Simulation summary

Q: What does r²SCAN+rVV10 give for an Y2Zr3Si4(210) slab (space group No. 92)?
A: The surface energy per unit area is 2.03 J/m2.

Task: estimate the r2SCAN result for the (211) surface of Ni2In2O7 (space group Fd-3m) (no spin).
Answer: surface energy per unit area 1.89 J/m2

Task: estimate the r2SCAN result for a Mn5Rh4Pt(10-11) slab (space group No. 166).
Answer: surface energy per unit area 2.29 J/m2

Task: estimate the r2SCAN result for a CaCuIn2(001) slab (space group No. 63) (top layer In, then CaCu).
Answer: surface energy per unit area 1.12 J/m2

Q: What does r2SCAN give for the (10-14) surface of 3R-CaSi2 (space group R-3m) (ending in Si over Ca)?
A: The surface energy per unit area is 0.93 J/m2.

Task: estimate the r²SCAN+U result for the (10-14) surface of MnHfO3 (space group R-3) (ending in O over 2 O).
Answer: surface energy per unit area 1.02 J/m2

Task: estimate the r²SCAN+U result for a KFe2OF5(100) slab (space group No. 123).
Answer: surface energy per unit area 0.56 J/m2

Task: estimate the r2SCAN result for a LiGdHg16Be2Se20(101) slab (space group No. 81).
Answer: surface energy per unit area 0.24 J/m2

Q: What does r2SCAN give for a CrB-type manganese monoboride(001) slab (top layer MnB, then MnB)?
A: The surface energy per unit area is 2.89 J/m2.

Q: What does r2SCAN give for a cubic Laves phase PuPt2(111) slab (top layer half a layer of Pt, then Pu)?
A: The surface energy per unit area is 1.66 J/m2.

Q: What does r²SCAN+rVV10 give for the (31-1) surface of C8N2F4 (space group C2)?
A: The surface energy per unit area is 0.13 J/m2.

Task: estimate the r2SCAN result for a (0001) slab of Sc2O2S (scandium oxysulfide) (space group No. 194) (top layer O, then Sc).
Answer: surface energy per unit area 0.98 J/m2